Crystal; Symmetry; System; Method; Remark; Result
Mg5S3SeTe; #160; -; r²SCAN+D3(BJ)-ATM; -; harmonic mean of the directional hole effective masses 0.487 m0
AgIrS2; #166; -; LMBJ; -; harmonic mean of the directional hole effective masses 0.770 m0
NaCu3O2; #3; -; HSE06; doubtful; harmonic mean of the directional hole effective masses 1.123 m0
Ga2TaSbO8; #65; -; AK13; -; harmonic mean of the directional hole effective masses 1.919 m0
ZrPt2Se6; #12; (001)-plane biaxial strain: +2.4%; rev-vdW-DF2; doubtful: the gap is so narrow that the bands may be inverted; harmonic mean of the directional hole effective masses 0.375 m0
HfSnPt2S8; #10; -; rSCAN; doubtful; harmonic mean of the directional hole effective masses 0.909 m0
CHN5O3; #9; -0.8% [001] uniaxial strain; mTASK; doubtful; harmonic mean of the directional hole effective masses 5.201 m0
Al3As2Sb; #156; -; PBEsol; -; "harmonic mean of the directional hole effective masses 0.270 m0; Voigt–Reuss–Hill shear modulus 33.59 GPa; Hill Young's modulus E_H 85.82 GPa; stiffness matrix element C11 113.1 GPa; stiffness matrix element C12 43.78 GPa"